Computed values

Stillinger-Weber (force field) gives Cd$_{5}$HgS$_{5}$Se (P3m1) a cell volume (Z = 1) of 304.1 Å³.
PET-OMat-S (machine-learned potential) gives Sn$_{2}$Cd$_{3}$S$_{3}$Se$_{2}$ (R3m) a volume of the conventional unit cell (hexagonal axes) of 923.6 Å³ and a number of formula units Z of 3.
PET-OMAD-S (machine-learned potential) predicts that CuAgCdSnSSe$_{3}$ (P1) has a unit cell volume of 196.8 Å³ and a number of atoms in the cell of 8.
r2SCAN gives NaCa$_{4}$ (P6$_{3}$/mmc) a unit cell volume (10 atoms) of 426.3 Å³ and a volume per atom of 42.63 Å³.
r2SCAN predicts that Sc$_{2}$OsIr (Fm$\bar{3}$m) has a unit-cell volume (Z = 4) of 263.2 Å³ and a volume per atom of 16.45 Å³.
PBEsol predicts that Hf$_{3}$In$_{5}$ (Pmmm) has a unit-cell volume (8 atoms) of 169.3 Å³.
PBEsol predicts that Cr$_{2}$WCo$_{5}$ (Cmmm) has a volume of the conventional unit cell (Z = 2) of 174.8 Å³ and a volume per atom of 10.93 Å³.
optPBE-vdW predicts that In$_{3}$GaAs$_{4}$ (Amm2) has a volume of the unit cell of 481.6 Å³ and a number of formula units Z of 2.
r2SCAN predicts that Cu3Au-type Ni$_{3}$Pt has a unit-cell volume of 47.56 Å³ and a number of formula units Z of 1.
r2SCAN gives ThNH (Pnma) a volume of the unit cell of 172.7 Å³ and a number of atoms in the cell of 12.
revTPSS predicts that InAlPBi (P3m1) has a unit cell volume (4 atoms) of 112.5 Å³.
r2SCAN predicts that HfMoNi$_{6}$ (Pmm2) has a unit-cell volume of 96.56 Å³, a number of atoms in the cell of 8 and a volume per atom of 12.07 Å³.
PET-OMat-S (machine-learned potential) predicts that Ca$_{2}$Mg$_{2}$Ag$_{5}$Au$_{3}$In$_{4}$ (Cm) has a unit cell volume (32 atoms) of 665.0 Å³.
PBE predicts that ScInN$_{2}$ (P3m1) has a unit cell volume (4 atoms) of 60.99 Å³.
PBEsol gives CaAl2O4 (Fd-3m) a volume of the unit cell of 602.9 Å³, a number of formula units Z of 8 and a volume per atom of 10.77 Å³.
r2SCAN predicts that KOsF8 (P4/nmm) has a cell volume (20 atoms) of 265.6 Å³.
PBEsol predicts that CdPb$_{2}$S$_{3}$ (Immm) has a unit-cell volume of 284.3 Å³ and a number of atoms in the cell of 12.
PBEsol+D3(BJ) predicts that Si2GeO6 (C222) has a unit cell volume (Z = 2) of 259.3 Å³.
PBEsol gives Ba$_{3}$Be$_{3}$AsP$_{2}$H$_{3}$ (R3) a unit cell volume (hexagonal axes) of 619.0 Å³ and a number of atoms in the cell of 36.
PBEsol predicts that Au$_{2}$GaAl$_{3}$ (Pn$\bar{3}$m) has a cell volume V of 217.6 Å³ and a number of formula units Z of 2.
HSE06 gives Mn$_{6}$WO$_{12}$ (R$\bar{3}$) a conventional cell volume (hexagonal axes, 57 atoms) of 587.7 Å³.
SCAN+rVV10 gives Mg$_{3}$ZnO$_{4}$ (Cmmm) a volume of the unit cell of 148.2 Å³ and a number of atoms in the cell of 16.
r2SCAN+D4 predicts that CsOs2O6 (Fd-3m) has a cell volume of 1043 Å³ and a number of atoms in the cell of 72.
PET-OMat-S (machine-learned potential) gives Mg3MnO4 (Pmmm) a cell volume (Z = 1) of 81.10 Å³.